First-principles data

DFT-r2SCAN predicts that MgNi6As4 (P-6m2) has a density of 7.66 g/cm³, a signed distance to the hull of all other phases (positive above) of 41 meV atom⁻¹, a cohesion energy of 4.04 eV per atom and a N(E_F) of 0.51 per eV per atom. DFT-r2SCAN gives ZrTiO2 (P-6) a density of 6.06 g/cm³, a signed distance to the hull of all other phases (positive above) of 60 meV atom⁻¹, a cohesion energy of 6.83 eV per atom and a N(E_F) of 0.05 per eV per atom. DFT-r2SCAN predicts that MnCo3B4 (Pm) (non-spin-polarized) has a density of 7.45 g/cm³, a cohesion energy of 5.51 eV per atom and a N(E_F) of 0.689 per eV per atom. r2SCAN+U predicts that PtVO2 (Cmc21) has a density of 9.85 g/cm³, a signed distance to the hull of all other phases (positive above) of 76 meV atom⁻¹ and a N(E_F) of 0.48 per eV per atom. r2SCAN+rVV10 gives amorphous Si90B10 oxynitride with 81% N (remark: a learned potential made the glass) a density of 2.925 g/cm³, a Young's modulus E of 225.199 GPa, an average coordination number of the cations of 3.903, a mean nearest-neighbour bond distance of 1.705 Å and an E_form of -1.352 eV per atom. DFT-r2SCAN predicts that Co2Ni5 (C2/c) has a density of 9.23 g/cm³, a cohesion energy of 4.66 eV per atom and a N(E_F) of 1.10 per eV per atom. DFT-r2SCAN gives Hf3Mn2GaN (Imma) a density of 11.29 g/cm³, a cohesion energy of 5.57 eV per atom and a N(E_F) of 0.486 per eV per atom. DFT-r2SCAN predicts that La2Pd3GaSn4 (P-4m2) has a density of 8.26 g/cm³. DFT-r2SCAN predicts that Zr74Si9B17 metallic glass (remark: a learned potential made the glass) has a density of 6.116 g/cm³, an average coordination number of 11.79, a mean nearest-neighbour bond distance of 3.023 Å and an E_form of -0.246 eV per atom. DFT-r2SCAN predicts that LaO2 (I41/amd) has a density of 4.581 g/cm³, an average nearest-neighbor distance of 2.337 Å, an a of 4.405 Å, a c-axis lattice parameter of 12.77 Å and a shortest interatomic distance involving La of 2.337 Å. DFT-PBEsol gives Na2Cs (P63/mmc) a density of 1.836 g/cm³, an average nearest-neighbor distance of 4.048 Å, an a of 7.670 Å, a c-axis lattice parameter of 12.70 Å and a mean distance between the cesium site and the 16 closest atoms of 4.570 Å. Experiment gives Na2Cs (P63/mmc) a = 7.861, c = 13.062 Å (hexagonal Laves-type, 223 K). a learned potential gives amorphous Ge26Sb6S34Se34 a density of 3.436 g/cm³ and a number density of atoms of 32.364 atoms/nm³. DFT-r2SCAN gives Hf7SiO16 (P-4m2) a density of 9.85 g/cm³ and a cohesion energy of 7.59 eV per atom. r2SCAN+rVV10 gives Sn3Se4 (Pbam) a density of 5.58 g/cm³, a signed distance to the hull of all other phases (positive above) of 35 meV atom⁻¹, a cohesion energy of 3.43 eV per atom and a N(E_F) of 0.10 per eV per atom. vdW-DF-cx gives Ca7Tl2AlO2 (Cmmm) a density of 4.54 g/cm³, a signed distance to the hull of all other phases (positive above) of 25 meV atom⁻¹ and a N(E_F) of 0.37 per eV per atom. r2SCAN+U+rVV10 predicts that Ni7GeO16 (P-3m1) has a density of 5.23 g/cm³ and a signed distance to the hull of all other phases (positive above) of 176 meV atom⁻¹.